crystalline Mo3Tl/HfO2, with 7 interfacial O atoms per nm² by DFT-r2SCAN (remark: a learned potential made the glass; this method failed its lab check) -> Φm,eff 4.736 eV
crystalline Ta3YN4/ZrO2 by DFT-r2SCAN (remark: a learned potential made the glass; this method failed its lab check) -> Φm,eff 3.744 eV
largely disordered BaOs/Al2O3, with 2 interfacial O atoms per nm² by DFT-r2SCAN (remark: a learned potential made the glass; this method failed its lab check) -> Φm,eff 2.956 eV
AlNb/HfO2 by DFT-r2SCAN (remark: a learned potential made the glass; this method failed a lab check: effective work function on HfO₂) -> Φm,eff 3.642 eV
crystalline IrMo/HfO2, with 4.5 interfacial O atoms per nm² by DFT-r2SCAN (remark: a learned potential made the glass; this method failed its lab check) -> Φm,eff 4.854 eV
crystalline Zr3MoC4/HfO2, with 2 interfacial O atoms per nm² by DFT-r2SCAN (remark: a learned potential made the glass; this method failed its lab check) -> Φm,eff 3.631 eV
largely disordered AuTi/ZrO2, with 2 interfacial O atoms per nm² by DFT-r2SCAN (remark: a learned potential made the glass; this method failed its lab check) -> Φm,eff 3.793 eV
crystalline Ni3Pd on amorphous HfO2 with 2 O/nm² between them by DFT-r2SCAN (remark: a learned potential made the glass; this method failed its lab check) -> Φm,eff 4.914 eV
InZr on amorphous HfO2 by DFT-r2SCAN (remark: a learned potential made the glass; this method failed a lab check: effective work function on HfO₂) -> Φm,eff 3.596 eV
Zr3Ti/SiO2 by DFT-r2SCAN (remark: a learned potential made the glass) -> Φm,eff 3.540 eV, separated-electrode WF 3.409 eV, W_sep (unrelaxed) 2.913 J m⁻²
TaSi3/Al2O3 by DFT-r2SCAN (remark: a learned potential made the glass; this method failed a lab check: effective work function on HfO₂) -> Φm,eff 4.15 eV
PdW on amorphous SiO2 by DFT-r2SCAN (remark: a learned potential made the glass) -> Φm,eff 4.463 eV, separated-electrode WF 4.393 eV, W_sep (unrelaxed) 0.577 J m⁻²
largely disordered Tl3Mg on amorphous Al2O3 with 2 O/nm² between them by DFT-r2SCAN (remark: a learned potential made the glass; this method failed its lab check) -> Φm,eff 4.247 eV
largely disordered LuTi on amorphous Al2O3 with 2 O/nm² between them by DFT-r2SCAN (remark: a learned potential made the glass; this method failed its lab check) -> Φm,eff 3.496 eV
TaSi/HfO2 by DFT-r2SCAN (remark: a learned potential made the glass; this method failed a lab check: effective work function on HfO₂) -> Φm,eff 4.005 eV
W3Pd/ZrO2 by DFT-r2SCAN (remark: a learned potential made the glass; this method failed a lab check: effective work function on HfO₂) -> Φm,eff 4.11 eV